DFT results

formula, space group, functional, result
barium ytterbium niobate (Ba2YbNbO6), "Fm-3m, cubic", r2SCAN shifted to the HSE06 gap, onset of direct absorption at 10 per μm 4.60 eV; direct absorption at 589 nm 0.00 per μm; efficiency of an ideal solar cell 0.5 μm thick by direct absorption 0.0 %
SrZrSi2O7, "P2_1/c, monoclinic", r2SCAN, bulk modulus 108 GPa